First-principles data

| compound | space group | theory | result |
|---|---|---|---|
| RbNa2In3I6 | C2/m | r2SCAN+rVV10 | I 5p-band center vs. VBM (occupied states) -2.13 eV |
| Rb2SnTeSe2 | P-1, #2 | r2SCAN+rVV10 | Te 5s-band center vs. VBM (occupied states) -9.70 eV; tellurium 5p occupation number per atom 4.8; Te 5p-band center vs. VBM (occupied states) -0.89 eV; selenium 4p occupation number per atom 4.8; Se 4p-band center vs. VBM (occupied states) -1.64 eV |
| Na2AgPaSe4 | P2/m, #10 | r2SCAN+rVV10 | Se 4p-band center vs. VBM (occupied states) -2.60 eV |
| FeUSe3 | Cmcm, #63 | DFT (r2SCAN) | Se 4p-band center vs. VBM (occupied states) -3.08 eV |
| SrCuSbS3 | Pbam, #55 | DFT (r2SCAN) | S 3p-band center vs. VBM (occupied states) -3.21 eV |
| AuTeCl8 | P-1, #2 | r2SCAN+rVV10 | Cl 3p-band center vs. VBM (occupied states) -2.08 eV |
| CsTlAs | C2/m | r2SCAN+rVV10 | As 4s-band center vs. VBM (occupied states) -10.36 eV; arsenic 4p occupation number per atom 3.7; As 4p-band center vs. VBM (occupied states) -2.42 eV |
| Ba2CeZnS5 | Cmc2_1, #36 | r2SCAN+rVV10 | Zn 3d-band center vs. VBM (occupied states) -5.94 eV; sulfur 3p occupation number per atom 5.0; S 3p-band center vs. VBM (occupied states) -1.56 eV |
| Cu2Ga2Se3S | C2, #5 | DFT (r2SCAN) | Se 4p-band center vs. VBM (occupied states) -3.85 eV; sulfur 3p occupation number per atom 4.7; S 3p-band center vs. VBM (occupied states) -4.49 eV |
| BaLaBr5 | C2/c, #15 | r2SCAN+rVV10 | Br 4p-band center vs. VBM (occupied states) -1.71 eV |
| AlGeTe | R-3m, #166 | r2SCAN+rVV10 | Te 5s-band center vs. VBM (occupied states) -11.89 eV; tellurium 5p occupation number per atom 4.3; Te 5p-band center vs. VBM (occupied states) -3.41 eV |
| CuSbS2 | P-1, #2 | r2SCAN+rVV10 | S 3p-band center vs. VBM (occupied states) -3.53 eV |
| RbBaNbSe4 | P2_1/m, #11 | r2SCAN+rVV10 | Se 4p-band center vs. VBM (occupied states) -1.58 eV |
| KLu5S8 | C2/m, #12 | r2SCAN+rVV10 | S 3p-band center vs. VBM (occupied states) -1.86 eV |
| Na2BaPuCl8 | P2/m, #10 | r2SCAN+U | Cl 3p-band center vs. VBM (occupied states) -1.92 eV |
| BaLa2S4 | I-42d, #122 | r2SCAN+rVV10 | S 3p-band center vs. VBM (occupied states) -1.66 eV |
| BaSr2Al2As4 | C2/m, #12 | r2SCAN+rVV10 | As 4p-band center vs. VBM (occupied states) -2.32 eV |
| CsEuBi | P4/nmm, #129 | r2SCAN+rVV10 | Bi 6s-band center vs. VBM (occupied states) -10.19 eV; bismuth 6p occupation number per atom 4.1; Bi 6p-band center vs. VBM (occupied states) -1.61 eV |
| CsTl2SbCl6 | R3 | r2SCAN+rVV10 | Sb 5s-band center vs. VBM (occupied states) -7.09 eV; antimony 5p occupation number per atom 1.9; chlorine 3p occupation number per atom 5.5; Cl 3p-band center vs. VBM (occupied states) -2.08 eV |
| NaGaTe2 | I4/mcm, #140 | r2SCAN+rVV10 | Te 5p-band center vs. VBM (occupied states) -2.05 eV |
| TlCdCo2Cl8 | P-1, #2 | r2SCAN+U+rVV10 | Co 3d-band center vs. VBM (occupied states) -3.48 eV; chlorine 3p occupation number per atom 5.5; Cl 3p-band center vs. VBM (occupied states) -1.92 eV |
| RbPaBi2 | R-3m, #166 | r2SCAN+rVV10 | Bi 6s-band center vs. VBM (occupied states) -9.71 eV; bismuth 6p occupation number per atom 3.6; Bi 6p-band center vs. VBM (occupied states) -1.19 eV |
| HgSb2S4 | C2/m | r2SCAN+rVV10 | S 3p-band center vs. VBM (occupied states) -2.59 eV |
| Rb2SrPaS4 | P2/m, #10 | r2SCAN+rVV10 | S 3p-band center vs. VBM (occupied states) -3.19 eV |